{"compound": "Ca3O6Rh", "space_group": "R-3", "method": "r²SCAN", "elastic constant (C11) [GPa]": 191, "elastic constant (C12) [GPa]": 75.4, "elastic constant (C13) [GPa]": 86.0, "elastic constant (C33) [GPa]": 146, "elastic constant (C44) [GPa]": 41.2, "elastic constant (C14) [GPa]": 0.5}
{"compound": "BiLa4Se3", "space_group": "I4/mmm", "method": "r²SCAN+rVV10", "elastic constant (C11) [GPa]": 167, "elastic constant (C12) [GPa]": 17.4, "elastic constant (C13) [GPa]": 17.3, "elastic constant (C33) [GPa]": 175, "elastic constant (C44) [GPa]": 19.2, "elastic constant (C66) [GPa]": 18.9}
{"compound": "CrF3", "space_group": "R-3c", "method": "r²SCAN+U", "elastic constant (C11) [GPa]": 90.8, "elastic constant (C12) [GPa]": -14.8, "elastic constant (C13) [GPa]": 40.4, "elastic constant (C33) [GPa]": 132, "elastic constant (C44) [GPa]": 75.1, "elastic constant (C14) [GPa]": -35.0}
{"compound": "Chevrel-phase Mo6S8Tm", "method": "r²SCAN", "elastic constant (C15) [GPa]": 5.9}